Calculated properties

Ba2CoZnO2Se2 (space group P3m1); SevenNet-0 (machine-learned potential) (remark: not the ground state); conventional cell volume (8 atoms): 193.8 Å³
bismuth neptunium oxide (Bi6NpO12) (space group R-3); HSE06; conventional cell volume (hexagonal axes, Z = 3): 942.2 Å³
titanium tin niobium oxide (TiSnNbO6) (space group P-31c); r2SCAN+U; conventional cell volume: 206.6 Å³; number of atoms in the cell: 18; volume per atom: 11.48 Å³
MnPd2Ga intermetallic (space group Fm-3m); LDA; conventional cell volume: 219.4 Å³; number of formula units Z: 4
Th2HTe3 (space group Ibam); r²SCAN; conventional cell volume: 689.0 Å³; number of formula units Z: 4; volume per atom: 28.71 Å³
beryllium zinc telluride (BeZn3Te4) (space group P3m1); PET-OMat-S (machine-learned potential); conventional cell volume (8 atoms): 222.7 Å³
titanium monosilicide (space group Cmmm); PBEsol; conventional cell volume (Z = 2): 56.50 Å³
SnSeHBr (space group R3m); LDA; conventional cell volume (hexagonal axes, Z = 3): 222.8 Å³
CrNiRh2 intermetallic (space group Pmmm); r²SCAN; conventional cell volume: 51.20 Å³; number of atoms in the cell: 4
cesium vanadium nitride (CsVN2) (space group I4_1/amd); r²SCAN; conventional cell volume: 289.0 Å³; number of atoms in the cell: 16
TiCoNi6 intermetallic (space group P4/mmm); PET-OMat-S (machine-learned potential); conventional cell volume: 90.27 Å³; number of atoms in the cell: 8
Ba3GeAlSn2 (space group Imm2); HISS+SOC; conventional cell volume: 486.6 Å³; number of atoms in the cell: 14
yttrium nickel zinc nitride (Y3Ni3Zn2N2) (space group R-3m); HSE06; conventional cell volume (hexagonal axes): 947.8 Å³; number of atoms in the cell: 60
NaNi2O4 (space group P21/m); r²SCAN; conventional cell volume (14 atoms): 153.2 Å³
lithium gallium vanadium oxide (LiGa4VO8) (space group C2/m); r2SCAN+U; conventional cell volume: 278.6 Å³; number of atoms in the cell: 28
SnPb3SeS3 (space group Pm-3m); LDA; conventional cell volume (8 atoms): 198.4 Å³
Sc2RuCo3 intermetallic (space group R-3m); HISS (remark: doubtful); conventional cell volume (hexagonal axes): 280.7 Å³; number of formula units Z: 3
RbHI2 (space group I4/mcm); r2SCAN+rVV10; conventional cell volume: 578.9 Å³; number of formula units Z: 4; volume per atom: 36.18 Å³
zirconium tin sulfide (ZrSnS4) (space group P3m1); r2SCAN+rVV10; conventional cell volume (Z = 1): 138.7 Å³; volume per atom: 23.11 Å³
AlGa3P3As (space group Cm); PBE; conventional cell volume: 346.9 Å³; number of atoms in the cell: 16
cesium tantalum selenide (Cs3TaSe4) (space group I-42m); r²SCAN; conventional cell volume: 822.7 Å³; number of formula units Z: 2; volume per atom: 51.42 Å³
AgPd(IO3)3 (space group P-1); r2SCANh; conventional cell volume (Z = 2): 439.9 Å³
wurtzite aluminium antimonide (space group P6_3mc); PBEsol; conventional cell volume (4 atoms): 117.3 Å³
ZrSiPo (space group P4/nmm); r2SCAN+rVV10; conventional cell volume (Z = 2): 144.2 Å³
CuVF8 (space group P21212); r2SCAN+U; conventional cell volume (20 atoms): 233.0 Å³
Ti2CSn MAX phase (space group P6_3/mmc); CHGNet 0.3.0 (machine-learned potential); conventional cell volume (8 atoms): 121.9 Å³
Nb2Ga5 (space group P4/mbm); r²SCAN; conventional cell volume (14 atoms): 238.3 Å³; volume per atom: 17.02 Å³
Ni2CuZn2Si (space group P4/mmm); r²SCAN; conventional cell volume: 69.72 Å³; number of atoms in the cell: 6
sodium magnesium indium selenide (NaMg2InSe4) (space group R-3m); r2SCAN+rVV10; conventional cell volume (hexagonal axes, Z = 3): 596.2 Å³
MgTi3Co4 (space group R-3m); r²SCAN; conventional cell volume (hexagonal axes): 317.3 Å³; number of atoms in the cell: 24
barium magnesium oxide (Ba3MgO4) (space group R-3c); MACE-MPA-0 (machine-learned potential); conventional cell volume (hexagonal axes): 941.8 Å³; number of atoms in the cell: 48; volume per atom: 19.62 Å³
IrP2O5 (space group C2); r2SCAN+rVV10; conventional cell volume: 1747 Å³; number of atoms in the cell: 144